First-principles data

With PBEsol, we obtain for Ga2AlAs2P in Imm2 (remark: doubtful) an electron band mass of 0.08 m0.

With r2SCAN+rVV10, we obtain for a (10-1) slab of Ba2CaSnS4 in P2/m (terminated by BaCaS2 over S, from the bulk band edges) a surface electron affinity (EA) of 1.9 eV.

With r2SCAN, we obtain for ZnB2S4O16 in P21/c an energy above hull (E_hull) of 0.0 meV/atom, a cohesive energy of 4.70 eV per atom and a crystallographic density Dx of 2.89 g/cm³.

Calculations on BaSi on a Si(111) substrate, with segregated Sr with r2SCAN yield an interfacial energy γ of 0.16 J/m^2.

Calculations on Hf2Zr13 in P-1 with r2SCAN yield a Drude plasma frequency of 2.87 eV, a √⟨v_F²⟩ of 2.97 ×10⁵ m/s, a ρ0λ product of 19.6 ×10⁻¹⁶ Ω m², a minimum plasma frequency of 2.65 eV, a ħω_p (max) of 3.03 eV and a ρλ product along the best axis of 17.1 ×10⁻¹⁶ Ω m².

Calculations on Zr3Ta3AlIr in R3 (1:1 superlattice) with PBEsol yield a DOS near EF (about ±0.4 eV) of 0.709 states/eV per atom.

Calculations on KTl2AuO2 in Pnnm with r2SCAN+rVV10 yield a heat of formation of -0.8 eV per atom.

Calculations on CCl2F2 in Fdd2 with r2SCAN+rVV10 shifted to the HSE06 gap yield an a-axis refractive index at 589 nm of 1.62, a refractive index nb at 589 nm of 1.51 and a refractive index n in the crystallographic c direction at λ = 589 nm of 1.55.

Calculations on a defect pair of silicon-site aluminum and oxygen-site nitrogen in HfSiO4 in I41/amd with HSE06 (remark: shallow levels aren't counted) yield a q_min (most negative stable charge) of -2 e.

With r2SCAN+U, we obtain for CaTiF5 in C2/c (remark: without LO-TO splitting) an ω_max(Γ) of 597 1/cm.

With r2SCAN + SOC, we obtain for holes in Ga4AsP3 in P-43m a Seebeck coefficient at 600 K and a carrier concentration of 1e+18 cm⁻³ of 599 μV K⁻¹, a Seebeck coefficient at 600 K and a carrier concentration of 1e+19 cm⁻³ of 402 μV K⁻¹, a Seebeck coefficient at 600 K and a carrier concentration of 1e+20 cm⁻³ of 219 μV K⁻¹ and a Seebeck coefficient at 600 K and a carrier concentration of 1e+21 cm⁻³ of 81 μV K⁻¹.

Calculations on SrZnO2 in Pna21 with r2SCAN yield a largest linear electro-optic coefficient of 2.08 pm/V, a largest product of the cubed refractive index and the Pockels coefficient of 13.7 pm/V and a highest n³r normalized by the relative permittivity in the field direction of 1.33 pm/V.

Calculations on RbLiGa2S4 in I-4 (biaxial ε∥ = +1%, (100) plane) with PET-OMAD-S (machine-learned potential) (remark: without LO-TO splitting) yield an ω_max(Γ) of 355 1/cm.

With r2SCAN+rVV10 shifted to the HSE06 gap, we obtain for Dy5C2Br9 in P21/c (remark: 4f levels left out) a calculated onset energy in excess of the band gap Eg of 0.45 eV, a direct optical absorption onset E_onset at 10 μm⁻¹ of 2.86 eV, a 589 nm absorption coefficient due to k-conserving transitions of 1.1 per μm and an ideal solar conversion efficiency of a 0.5 micron thick PV cell without phonon-assisted absorption of 15.3 %.

With HSE06, we obtain for the (001) surface of AgCuIn2S4 in I-42m (ending in half a plane of AgCu over 2 S, from the bulk band edges) an E_vac − E_VBM of 5.6 eV.

Calculations on ScSbO3 in Pnma with HSE06+D3 yield a calculated energy gap of 2.9 eV.

With r2SCAN shifted to the HSE06 gap, we obtain for Ca2HgF6 in Immm a direct optical absorption onset E_onset at 1 μm⁻¹ of 6.08 eV, a calculated onset energy in excess of the band gap Eg of 0.99 eV, a direct optical absorption onset E_onset at 10 μm⁻¹ of 6.37 eV, a 589 nm absorption coefficient due to k-conserving transitions of 0.00 per μm and an ideal solar conversion efficiency of a 0.5 micron thick PV cell without phonon-assisted absorption of 0.0 %.

Experiment gives HfC (Fm-3m) a cohesive energy of 8.24 eV per atom. Experiment gives HfC (face-centred cubic, Fm-3m) a density of 12.7 g/cm³ (theoretical density). Calculations on HfC in P63/mmc with r2SCAN+rVV10 yield a crystallographic density Dx of 12.74 g/cm³, a cohesive energy of 8.28 eV per atom and a density of states at the Fermi energy of 0.154 per eV per atom.

Calculations on Mn2OF3 in Amm2 with r2SCAN+U yield a Drude plasma frequency of 0.84 eV, a √⟨v_F²⟩ of 1.67 ×10⁵ m/s, a ρ0λ product of 133 ×10⁻¹⁶ Ω m², a minimum plasma frequency of 0.47 eV, a ħω_p (max) of 1.28 eV and a ρλ product along the best axis of 68.7 ×10⁻¹⁶ Ω m².

Calculations on GaS in R-3m (at 1 gigapascals) with rSCAN yield a hole effective mass mh* harmonically averaged over directions of 0.438 m0.

With r2SCAN, we obtain for Sc4SiC2S in P-6m2 a dip position in the reflection spectrum of 460 nm and a reflectance R(λ_dip) of 36 %.

With r2SCAN + SOC, we obtain for TlGaSb2O8 in Cmmm a spin splitting of the valence band of 0.00 meV, a VB spin-splitting coefficient α of 0.00 eV Å, a SOC-induced conduction-band spin splitting of 0.00 meV and a conduction-band spin-splitting coefficient α of 0.00 eV Å.

Calculations on Bi2FeAlO6 in P4/mmm with PBEsol (remark: doubtful) yield a volume per atom of 11 Å³ per atom.

Calculations on AgAuZnSiTe4 in I-4 with AM05 yield a volume per atom of 30 Å³ per atom.

With r2SCAN+U, we obtain for Co2CrTi3(PO4)6 in R3 a volume per atom of 12 Å³ per atom.

With r2SCAN, we obtain for MnFe3As4 in Pm an incompressibility of 76 GPa.

Calculations on a (110) film of SrSiAs2 (about 10 Å thick (on the ordered crystal's own axes), with Sb for the outermost As) with WC yield an E_vac − E_VBM of 4.3 eV.

With r2SCAN, we obtain for Cs3NaHg2F9 in P-3m1 a Hg-projected spin moment magnitude from a calculation with spin-orbit coupling of 0.17 μB and a total spin magnetization with SOC of 0.97 μB per formula unit.

With r2SCAN, we obtain for K2Ge(IO3)6 in R-3 a phonon free energy Fph(50 K) of 63 meV/atom, a phonon free energy Fph(100 K) of 60 meV/atom, a phonon free energy Fph(200 K) of 47 meV/atom, a phonon free energy Fph(298 K) of 27 meV/atom, a phonon free energy Fph(600 K) of -72 meV/atom and a phonon free energy Fph(1000 K) of -259 meV/atom.

With HSE06, we obtain for C9H10Br3NO in P-1 a calculated energy gap of 4.6 eV.

Calculations on BaAgSb in P63/mmc with GW (G₀W₀@HSE06) yield a quasiparticle residue at the top of the valence band of 0.78 and a renormalisation factor Z at the conduction-band minimum of 0.78.

Calculations on TiMn2In in P4/mmm with LDA (remark: doubtful: it includes the strain energy of another functional's geometry) yield a heat of formation of 0.1 eV per atom.